First-principles data

* KPSSe2 (Immm): GGA-PBEsol (remark: without LO-TO splitting) highest-frequency Γ mode without LO–TO splitting 508 cm⁻¹
* P4mm BaTiO3(100) on a P63/mmc WSe2(0001) substrate: r2SCAN+rVV10 work of separation 0.519 J/m², shortest interatomic distance across the interface 2.96 Å
* Zr2CrN (R-3m): GGA-PBEsol (remark: without LO-TO splitting) highest-frequency Γ mode without LO–TO splitting 505 cm⁻¹
* Ni-Pd compound NiPd5 (P-62m): r2SCAN with spin–orbit coupling Ni orbital moment for magnetization along the c axis 0.086 μB, Ni orbital magnetic moment (spin quantization axis along [120]) 0.078 μB